| Crystal | Space group | Theory | Result |
|---|---|---|---|
| CsKGeSe$_2$S | C2/m | r2SCAN+rVV10 | nearest neighbours (Ge–S) 2.16 Å; nearest neighbours (Ge–Se) 2.29 Å; nearest neighbours (K–S) 3.16 Å; nearest neighbours (Cs–S) 3.49 Å |
| SrRh5As2 | Immm | r²SCAN | nearest neighbours (Rh–As) 2.35 Å; nearest neighbours (Sr–As) 3.19 Å |